Computed values

- Rh4La2GeSb3 [P-4m2], 121Sb nuclear gamma resonance (NGR) spectrum: r2SCAN meta-GGA site-averaged isomer shift δIS (rel. to InSb) 2.05 mm/s
- ZrScCa2Sb4 [P2/m], 121Sb nuclear gamma resonance (NGR) spectrum: r2SCAN+rVV10 site-averaged isomer shift δIS (rel. to InSb) 0.94 mm/s
- TlSbSe2 [P2_1/m], 121Sb nuclear gamma resonance (NGR) spectrum: r2SCAN+rVV10 site-averaged isomer shift δIS (rel. to InSb) -5.79 mm/s
- MnTi3Sb2P6O24 [P1], 121Sb nuclear gamma resonance (NGR) spectrum: r2SCAN meta-GGA site-averaged isomer shift δIS (rel. to InSb) -6.75 mm/s
- SrSn3Sb4 [Pnma], 121Sb Mössbauer spectrum: r2SCAN+rVV10 site-averaged isomer shift δIS (rel. to InSb) -0.73 mm/s
- ordered Zr1.5Ti0.5CSb [P3m1], 121Sb nuclear gamma resonance (NGR) spectrum: r2SCAN meta-GGA site-averaged isomer shift δIS (rel. to InSb) 0.19 mm/s
- Ba2CuAu3Sb4 [P-4m2], 121Sb Mössbauer spectrum: r2SCAN+rVV10 site-averaged isomer shift δIS (rel. to InSb) -0.54 mm/s
- TiLa3Sb5 [P6_3/mcm], 121Sb nuclear gamma resonance (NGR) spectrum: r2SCAN+rVV10 site-averaged isomer shift δIS (rel. to InSb) 0.31 mm/s
- Ca3Zn2Sb4 [C2/m], 121Sb Mössbauer spectrum: r2SCAN+rVV10 site-averaged isomer shift δIS (rel. to InSb) 0.62 mm/s
- PtBaSb2 [Cmcm], 121Sb nuclear gamma resonance (NGR) spectrum: r2SCAN+rVV10 site-averaged isomer shift δIS (rel. to InSb) -0.35 mm/s
- monoclinic MnSb2S4, 121Sb nuclear gamma resonance (NGR) spectrum: r2SCAN+rVV10 site-averaged isomer shift δIS (rel. to InSb) -6.34 mm/s